Within r2SCAN+rVV10, AgHgSCl [Pbam] is found to have a net magnetic moment of 0.00 μB per formula unit.

manganese bismuth telluride (Bi₂MnTe₄) [R-3m] was studied in r²SCAN, where its net magnetic moment equals 5.00 μB per formula unit.